{"formula": "Ni₃CuAl₂", "sg": "#156", "case": "(112̄0)-plane biaxial strain: +1.2%", "xc": "MS-PBEl", "density of states within about 0.2 eV of the Fermi energy [states/eV per atom]": 0.720}
{"formula": "NbCu3", "sg": "Fm-3m", "xc": "PBEsol", "density of states within about 0.2 eV of the Fermi energy [states/eV per atom]": 0.371, "average v_F [10⁵ m/s]": 4.023, "Hill-averaged shear modulus G_H [GPa]": 54.38, "modulus of elasticity (Hill average) [GPa]": 148.4, "ν_H": 0.365}
{"formula": "L12 PtNi₃", "case": "under biaxial strain of +2% in the (111) plane, other dimensions fixed", "xc": "PBEsol", "density of states within about 0.2 eV of the Fermi energy [states/eV per atom]": 1.669, "average v_F [10⁵ m/s]": 2.461, "spin polarisation near the Fermi level [%]": -65.76, "maximum local spin moment [Bohr magnetons]": 0.711, "magnetocrystalline anisotropy energy E_MCA (positive favors an easy axis) [meV per atom]": 0.079, "magnetocrystalline anisotropy energy density (positive for an easy axis) [MJ/m³]": 1.044}
{"formula": "CaLaAu₂", "sg": "#225", "xc": "WC", "density of states within about 0.2 eV of the Fermi energy [states/eV per atom]": 0.689, "average v_F [10⁵ m/s]": 5.489}
{"formula": "B2 MgY", "xc": "GW (G0W0@PBE)", "density of states within about 0.2 eV of the Fermi energy [states/eV per atom]": 1.188, "average v_F [10⁵ m/s]": 3.464}
{"formula": "(0001) Y₂Pd₆B surface", "sg": "#166", "case": "18.5 Å thick film", "xc": "PBEsol", "density of states within about 0.2 eV of the Fermi energy [states/eV per atom]": 0.467}
{"formula": "(112̄0) Y₂InP surface", "sg": "#166", "case": "3.9 Å thick film", "xc": "PBEsol", "remark": "doubtful", "density of states within about 0.2 eV of the Fermi energy [states/eV per atom]": 0.795}
{"formula": "Pt2Pd3Zn2", "case": "(100) film, about 13 Å thick (on the ordered crystal's own axes), with Au for the outermost Pd", "xc": "r²SCAN", "density of states within about 0.2 eV of the Fermi energy [states/eV per atom]": 0.480}
{"formula": "RhPt₅", "sg": "#123", "case": "(001)-plane biaxial strain: +1.5%", "xc": "AM05", "density of states within about 0.2 eV of the Fermi energy [states/eV per atom]": 1.859}
{"formula": "Ca₂Cd₄Zn₃Ga", "sg": "#115", "xc": "SCAN", "remark": "doubtful", "density of states within about 0.2 eV of the Fermi energy [states/eV per atom]": 0.402}
{"formula": "(001) Sc₂ZnN surface", "sg": "#63", "case": "8.8 Å thick film", "xc": "r²SCAN", "density of states within about 0.2 eV of the Fermi energy [states/eV per atom]": 0.691}
{"formula": "RuIr₃", "sg": "#139", "xc": "r²SCAN", "density of states within about 0.2 eV of the Fermi energy [states/eV per atom]": 0.898, "average v_F [10⁵ m/s]": 6.720, "orientationally averaged unscreened plasma frequency [eV]": 10.10, "in-plane Drude plasma frequency [eV]": 10.20, "intraband plasma frequency ω_p (E ∥ c) [eV]": 9.901, "direction-averaged ρλ [10⁻¹⁶ Ω m²]": 4.002}
{"formula": "In3AlP4", "sg": "R-3m", "case": "-1.5% uniaxial strain along [0001]", "xc": "LDA", "density of states within about 0.2 eV of the Fermi energy [states/eV per atom]": 0.483}
{"formula": "GeSeTe", "sg": "#71", "case": "P = 4.5 GPa", "xc": "HISS", "density of states within about 0.2 eV of the Fermi energy [states/eV per atom]": 0.182}
{"formula": "CaSc₂Te₃", "sg": "#164", "xc": "r²SCAN", "density of states within about 0.2 eV of the Fermi energy [states/eV per atom]": 0.455, "orientationally averaged unscreened plasma frequency [eV]": 2.924, "in-plane Drude plasma frequency [eV]": 3.472, "intraband plasma frequency ω_p (E ∥ c) [eV]": 1.241, "direction-averaged ρλ [10⁻¹⁶ Ω m²]": 27.90, "ab-plane ρ × λ [10⁻¹⁶ Ω m²]": 19.78}
{"formula": "Y₂Ga", "sg": "#139", "xc": "HSE06", "density of states within about 0.2 eV of the Fermi energy [states/eV per atom]": 0.654, "average v_F [10⁵ m/s]": 3.871, "Hill-averaged shear modulus G_H [GPa]": 36.17, "modulus of elasticity (Hill average) [GPa]": 89.14, "elastic modulus C11 [GPa]": 101.5, "elastic modulus C12 [GPa]": 18.84}
{"formula": "Heusler NbRu₂Al", "case": "uniaxial strain ε = +0.8% along [001]", "xc": "rMS-RPBEl", "density of states within about 0.2 eV of the Fermi energy [states/eV per atom]": 0.053, "strain energy [meV per atom]": 0.935, "uniaxial stress (tension positive) [GPa]": 2.777}
{"formula": "(101̄0) Mn₂AlO₆ surface", "sg": "#162", "case": "16.3 Å thick film", "xc": "r²SCAN+rVV10", "density of states within about 0.2 eV of the Fermi energy [states/eV per atom]": 0.392, "spin polarisation near the Fermi level [%]": 99.96, "maximum local spin moment [Bohr magnetons]": 2.488}
{"formula": "SnGe₂Pb₂", "sg": "#8", "xc": "HSE06", "density of states within about 0.2 eV of the Fermi energy [states/eV per atom]": 0.096}
{"formula": "SrCa₂Si", "sg": "#123", "case": "constrained to the SrCa₂Ga lattice", "xc": "r²SCAN+rVV10", "density of states within about 0.2 eV of the Fermi energy [states/eV per atom]": 0.813, "average v_F [10⁵ m/s]": 3.971}
{"formula": "Ni₄GaAlSn₂", "sg": "#47", "xc": "LDA", "density of states within about 0.2 eV of the Fermi energy [states/eV per atom]": 0.303}
{"formula": "VH", "sg": "#66", "xc": "r²SCAN-L", "density of states within about 0.2 eV of the Fermi energy [states/eV per atom]": 0.329, "average v_F [10⁵ m/s]": 4.187}
{"formula": "CaPtSiGe2", "sg": "I4mm", "xc": "SCAN+rVV10", "density of states within about 0.2 eV of the Fermi energy [states/eV per atom]": 0.297}
{"formula": "LaHfAs₂", "sg": "#166", "xc": "r²SCAN+rVV10", "density of states within about 0.2 eV of the Fermi energy [states/eV per atom]": 0.380, "average v_F [10⁵ m/s]": 6.369, "orientationally averaged unscreened plasma frequency [eV]": 4.502, "in-plane Drude plasma frequency [eV]": 4.554, "intraband plasma frequency ω_p (E ∥ c) [eV]": 4.396, "direction-averaged ρλ [10⁻¹⁶ Ω m²]": 17.20}
{"formula": "In₃GaNAs₃", "sg": "#160", "case": "P = 4 GPa", "xc": "r²SCAN", "density of states within about 0.2 eV of the Fermi energy [states/eV per atom]": 0.111}
{"formula": "Ru₂CoAl₃", "sg": "#123", "xc": "OFR2", "density of states within about 0.2 eV of the Fermi energy [states/eV per atom]": 0.657}
{"formula": "VCu", "sg": "#123", "case": "constrained to the VRh lattice", "xc": "r²SCAN", "density of states within about 0.2 eV of the Fermi energy [states/eV per atom]": 1.316, "average v_F [10⁵ m/s]": 2.954, "elastic modulus C11 [GPa]": 118.4, "elastic modulus C12 [GPa]": 123.8, "elastic modulus C13 [GPa]": 122.3, "elastic modulus C33 [GPa]": 188.1}
{"formula": "LaPdGeN", "sg": "#129", "xc": "AM05", "density of states within about 0.2 eV of the Fermi energy [states/eV per atom]": 0.410}
{"formula": "Sr₂Mn₄SnSi₃", "sg": "#38", "xc": "BEEF-vdW", "density of states within about 0.2 eV of the Fermi energy [states/eV per atom]": 0.495, "spin polarisation near the Fermi level [%]": 0.36, "maximum local spin moment [Bohr magnetons]": 2.109}
{"formula": "ZrTa2N", "sg": "P4/nmm", "xc": "PBEsol", "density of states within about 0.2 eV of the Fermi energy [states/eV per atom]": 0.638}
{"formula": "MnNi₄Ge", "case": "film, in (100) orientation,, approximately 11 Å thick, indexed in the ordered unit cell, with Fe on the outermost Ni sites", "xc": "PBEsol", "density of states within about 0.2 eV of the Fermi energy [states/eV per atom]": 1.105, "spin polarisation near the Fermi level [%]": -6.11, "maximum local spin moment [Bohr magnetons]": 2.839}
{"formula": "Heusler MnPd₂Ge", "xc": "optB86b-vdW", "density of states within about 0.2 eV of the Fermi energy [states/eV per atom]": 0.527, "average v_F [10⁵ m/s]": 5.399, "spin polarisation near the Fermi level [%]": -9.34, "maximum local spin moment [Bohr magnetons]": 3.775}